crystal & space group & method & result \\
\hline
orthorhombic TiPt2Ga2 & No. 59 & r2SCAN meta-GGA & energy above the ground-state hull 39 meV per atom; cohesive energy (E_coh) 5.13 eV/atom; density of states at the Fermi energy 0.47 per eV per atom; Sommerfeld parameter γ from the bare DOS at EF 5.60 mJ/(mol K²); ρ_calc 11.48 g/cm^3; formation energy per atom including spin-orbit coupling -0.776 eV/atom \\
Sc2Mo & C2/m & r2SCAN meta-GGA & energy above the ground-state hull 56 meV per atom; cohesive energy (E_coh) 4.51 eV/atom; density of states at the Fermi energy 0.82 per eV per atom; Sommerfeld parameter γ from the bare DOS at EF 5.82 mJ/(mol K²); ρ_calc 4.87 g/cm^3 \\
Ag3Cd4F12 & Im-3 & r2SCAN meta-GGA & energy above the ground-state hull 58 meV per atom; cohesive energy (E_coh) 3.21 eV/atom; density of states at the Fermi energy 0.76 per eV per atom; Sommerfeld parameter γ from the bare DOS at EF 34.2 mJ/(mol K²); ρ_calc 5.55 g/cm^3 \\
ScIr4Ga3 & P4/mmm & r2SCAN meta-GGA & energy above the ground-state hull 0.0 meV per atom; cohesive energy (E_coh) 5.81 eV/atom; density of states at the Fermi energy 0.22 per eV per atom; Sommerfeld parameter γ from the bare DOS at EF 4.16 mJ/(mol K²); ρ_calc 14.71 g/cm^3; formation energy per atom including spin-orbit coupling -0.648 eV/atom \\
orthorhombic CaMnGa4 & No. 51 & r2SCAN meta-GGA & energy above the ground-state hull 118 meV per atom; cohesive energy (E_coh) 3.06 eV/atom; density of states at the Fermi energy 0.41 per eV per atom; Sommerfeld parameter γ from the bare DOS at EF 5.76 mJ/(mol K²); ρ_calc 5.69 g/cm^3 \\
tetragonal ScMnRh2 & No. 123 & r2SCAN meta-GGA & energy above the ground-state hull 0.0 meV per atom; cohesive energy (E_coh) 5.33 eV/atom; density of states at the Fermi energy 0.39 per eV per atom; Sommerfeld parameter γ from the bare DOS at EF 3.68 mJ/(mol K²); ρ_calc 8.36 g/cm^3 \\
monoclinic Zr2FeSb & No. 11 & r2SCAN meta-GGA & energy above the ground-state hull 139 meV per atom; cohesive energy (E_coh) 5.09 eV/atom; density of states at the Fermi energy 0.65 per eV per atom; Sommerfeld parameter γ from the bare DOS at EF 6.16 mJ/(mol K²); ρ_calc 7.35 g/cm^3; formation energy per atom including spin-orbit coupling -0.448 eV/atom \\
tetragonal LaRu2B2 & No. 139 & r2SCAN meta-GGA & energy above the ground-state hull 63 meV per atom; cohesive energy (E_coh) 6.31 eV/atom; density of states at the Fermi energy 0.42 per eV per atom; Sommerfeld parameter γ from the bare DOS at EF 5.00 mJ/(mol K²); ρ_calc 7.49 g/cm^3 \\
monoclinic Ti4Ir2Pd3 & No. 12 & r2SCAN meta-GGA & energy above the ground-state hull 75 meV per atom; cohesive energy (E_coh) 5.73 eV/atom; density of states at the Fermi energy 0.80 per eV per atom; Sommerfeld parameter γ from the bare DOS at EF 17.01 mJ/(mol K²); ρ_calc 10.88 g/cm^3; formation energy per atom including spin-orbit coupling -0.696 eV/atom \\
orthorhombic Sr3NiAs2 & No. 62 & r2SCAN+rVV10 & energy above the ground-state hull 120 meV per atom; cohesive energy (E_coh) 3.82 eV/atom; density of states at the Fermi energy 0.08 per eV per atom; Sommerfeld parameter γ from the bare DOS at EF 1.08 mJ/(mol K²); ρ_calc 4.95 g/cm^3 \\
orthorhombic Mg6Zn5Sn & No. 71 & r2SCAN meta-GGA & energy above the ground-state hull 118 meV per atom; cohesive energy (E_coh) 1.79 eV/atom; density of states at the Fermi energy 0.32 per eV per atom; Sommerfeld parameter γ from the bare DOS at EF 9.0 mJ/(mol K²); ρ_calc 4.45 g/cm^3; formation energy per atom including spin-orbit coupling -0.050 eV/atom \\
orthorhombic Sr3Cu8Zn3 & No. 71 & r2SCAN meta-GGA & energy above the ground-state hull 52 meV per atom; cohesive energy (E_coh) 3.01 eV/atom; density of states at the Fermi energy 0.39 per eV per atom; Sommerfeld parameter γ from the bare DOS at EF 12.9 mJ/(mol K²); ρ_calc 6.13 g/cm^3 \\
tetragonal YCu2Ge2 & No. 129 & r2SCAN meta-GGA & energy above the ground-state hull 47 meV per atom; cohesive energy (E_coh) 4.44 eV/atom; density of states at the Fermi energy 0.35 per eV per atom; Sommerfeld parameter γ from the bare DOS at EF 4.10 mJ/(mol K²); ρ_calc 7.15 g/cm^3 \\
trigonal Ti3SiCN & No. 164 & r2SCAN meta-GGA & energy above the ground-state hull 51 meV per atom; cohesive energy (E_coh) 6.41 eV/atom; density of states at the Fermi energy 0.26 per eV per atom; Sommerfeld parameter γ from the bare DOS at EF 3.72 mJ/(mol K²); ρ_calc 4.70 g/cm^3 \\
tetragonal Sr2CaAu4Ga3 & No. 115 & r2SCAN meta-GGA & energy above the ground-state hull 73 meV per atom; cohesive energy (E_coh) 3.45 eV/atom; density of states at the Fermi energy 0.48 per eV per atom; Sommerfeld parameter γ from the bare DOS at EF 11.3 mJ/(mol K²); ρ_calc 8.68 g/cm^3; formation energy per atom including spin-orbit coupling -0.670 eV/atom \\
rhombohedral BaPdCu2 & No. 160 & r2SCAN meta-GGA & energy above the ground-state hull 59 meV per atom; cohesive energy (E_coh) 3.72 eV/atom; density of states at the Fermi energy 0.44 per eV per atom; Sommerfeld parameter γ from the bare DOS at EF 4.16 mJ/(mol K²); ρ_calc 6.94 g/cm^3 \\
orthorhombic InGa & No. 47 & r2SCAN meta-GGA & energy above the ground-state hull 105 meV per atom; cohesive energy (E_coh) 2.51 eV/atom; density of states at the Fermi energy 0.39 per eV per atom; Sommerfeld parameter γ from the bare DOS at EF 1.84 mJ/(mol K²); ρ_calc 6.92 g/cm^3 \\
orthorhombic V3Cr13 & No. 38 & r2SCAN meta-GGA & energy above the ground-state hull 26 meV per atom; cohesive energy (E_coh) 3.68 eV/atom; density of states at the Fermi energy 0.55 per eV per atom; Sommerfeld parameter γ from the bare DOS at EF 20.6 mJ/(mol K²); ρ_calc 6.65 g/cm^3 \\
tetragonal La3HfPd12 & No. 123 & r2SCAN meta-GGA & energy above the ground-state hull 6 meV per atom; cohesive energy (E_coh) 5.04 eV/atom; density of states at the Fermi energy 0.21 per eV per atom; Sommerfeld parameter γ from the bare DOS at EF 8.0 mJ/(mol K²); ρ_calc 10.9 g/cm^3; formation energy per atom including spin-orbit coupling -0.826 eV/atom \\
orthorhombic Pt3Au5 & No. 65 & r2SCAN meta-GGA & energy above the ground-state hull 53 meV per atom; cohesive energy (E_coh) 4.22 eV/atom; density of states at the Fermi energy 0.47 per eV per atom; Sommerfeld parameter γ from the bare DOS at EF 8.88 mJ/(mol K²); ρ_calc 19.64 g/cm^3; formation energy per atom including spin-orbit coupling 0.046 eV/atom \\
tetragonal MnNiPdAu & No. 119 & r2SCAN meta-GGA & energy above the ground-state hull 97 meV per atom; cohesive energy (E_coh) 4.09 eV/atom; density of states at the Fermi energy 0.95 per eV per atom; Sommerfeld parameter γ from the bare DOS at EF 8.96 mJ/(mol K²); ρ_calc 12.04 g/cm^3; formation energy per atom including spin-orbit coupling -0.248 eV/atom \\
orthorhombic Ni3Zn2 & No. 43 & r2SCAN meta-GGA & energy above the ground-state hull 108 meV per atom; cohesive energy (E_coh) 3.48 eV/atom; density of states at the Fermi energy 0.62 per eV per atom; Sommerfeld parameter γ from the bare DOS at EF 7.25 mJ/(mol K²); ρ_calc 8.88 g/cm^3 \\
tetragonal MgPtNbO6 & No. 102 & r2SCAN meta-GGA & energy above the ground-state hull 88 meV per atom; cohesive energy (E_coh) 5.39 eV/atom; density of states at the Fermi energy 0.27 per eV per atom; Sommerfeld parameter γ from the bare DOS at EF 5.85 mJ/(mol K²); ρ_calc 6.74 g/cm^3; formation energy per atom including spin-orbit coupling -1.974 eV/atom \\
orthorhombic CaPtCu & No. 74 & r2SCAN meta-GGA & energy above the ground-state hull 0.0 meV per atom; cohesive energy (E_coh) 4.58 eV/atom; density of states at the Fermi energy 0.26 per eV per atom; Sommerfeld parameter γ from the bare DOS at EF 1.86 mJ/(mol K²); ρ_calc 9.47 g/cm^3; formation energy per atom including spin-orbit coupling -0.678 eV/atom \\